| Crystal | Symmetry | System | Method | Result |
|---|---|---|---|---|
| Ca2NiP | Amm2, orthorhombic | - | r2SCAN meta-GGA | nearest neighbours (Ni–P) 2.23 Å; nearest neighbours (Ca–Ni) 2.81 Å; nearest neighbours (Ca–P) 2.87 Å |
| MnP-type platinum monogermanide | Pnma, orthorhombic | (011) surface | r2SCAN meta-GGA | surface energy 0.9 J/m² |